DFT results

Crystal, Space group, Method, Remark, "σ_a/τ (undoped, 300 K) [×10¹⁸ per Ω m s]", "σ_a/τ (undoped, 600 K) [×10¹⁸ per Ω m s]", "σ_a/τ (undoped, 900 K) [×10¹⁸ per Ω m s]", Undoped electrical conductivity over relaxation time along the c axis at room temperature [×10¹⁸ per Ω m s], Undoped electrical conductivity over relaxation time along the c axis at 600 K [×10¹⁸ per Ω m s], Undoped electrical conductivity over relaxation time along the c axis at 900 K [×10¹⁸ per Ω m s]
Co3InSnS2, R-3m, r2SCAN with spin–orbit coupling, "The undoped crystal's own electrons and holes change the coefficient by 10 μV/K or more up to 10¹⁹ per cm³ at 300 K, up to 10²⁰ at 600 K and up to 10²¹ at 900 K, and the second set's often at heavier doping and lower temperature too. Those values hang on the gap, and on giving electrons and holes the same relaxation time. r2SCAN usually makes a gap too narrow. HSE06 gives these bands a gap of 0.62 eV", 0.055, 1.6, 5.6, 0.13, 3.3, 10